First-principles data

Q: What does r2SCAN+rVV10 give for Dy2SbSe in R-3m, No. 166?
A: The volume of the unit cell (hexagonal axes) is 314.2 Å³ and the number of formula units Z is 3.

Task: estimate the PET-OMat-S (machine-learned potential) result for HAsTe3 in R-3, No. 148.
Answer: volume of the unit cell (hexagonal axes, Z = 6) 715.8 Å³

Q: What does rev-vdW-DF2 give for ScMn2 Laves phase?
A: The volume of the unit cell (Z = 4) is 163.7 Å³.

Q: What does DFT-PBEsol give for HfAg4Au4 in Cm, No. 8?
A: The volume of the unit cell (18 atoms) is 310.0 Å³.

Task: estimate the PET-MAD-S 1.6 (machine-learned potential) result for In4NP2As in Cm, No. 8.
Answer: volume of the unit cell (16 atoms) 374.3 Å³ and volume per atom 23.39 Å³

Q: What does BEEF-vdW give for V3Cr2 in R-3m, No. 166?
A: The volume of the unit cell (hexagonal axes) is 189.0 Å³ and the number of formula units Z is 3.

Q: What does DFT-PBEsol give for Hf3ZrGa2 in Fmm2, No. 42?
A: The volume of the unit cell is 462.3 Å³, the number of atoms in the cell is 24 and the volume per atom is 19.26 Å³.

Q: What does DFT (r2SCAN) give for NaLiWO4 in I2_12_12_1, No. 24?
A: The volume of the unit cell (Z = 4) is 365.4 Å³ and the volume per atom is 13.05 Å³.

Task: estimate the PET-OMAD-S (machine-learned potential) result for cubic perovskite cesium calcium fluoride.
Answer: volume of the unit cell (5 atoms) 90.54 Å³

Task: estimate the PET-MAD-S 1.6 (machine-learned potential) result for Ag2HfCl6 in R-3, No. 148.
Answer: volume of the unit cell (hexagonal axes) 683.7 Å³ and number of formula units Z 3

Task: estimate the DFT (r2SCAN) result for Mg4Pt5Sn6 in R3m, No. 160.
Answer: volume of the unit cell (hexagonal axes) 950.8 Å³, number of atoms in the cell 45 and volume per atom 21.13 Å³

Q: What does rev-vdW-DF2 give for AuCuSnBi in P3m1?
A: The volume of the unit cell is 93.00 Å³ and the number of atoms in the cell is 4.

Q: What does r2SCAN+rVV10 give for rock-salt YN in Fm-3m?
A: The volume of the unit cell is 116.7 Å³ and the number of formula units Z is 4.

Task: estimate the DFT-PBEsol result for orthorhombic CaMoO3.
Answer: volume of the unit cell (20 atoms) 231.6 Å³

Q: What does r2SCAN+rVV10 give for Lu2SeS2 in P3_121, No. 152?
A: The volume of the unit cell (30 atoms) is 733.8 Å³.

Task: estimate the DFT-PBE result for Co2Ag2Si3Ge in Pm, No. 6.
Answer: volume of the unit cell 118.9 Å³ and number of formula units Z 1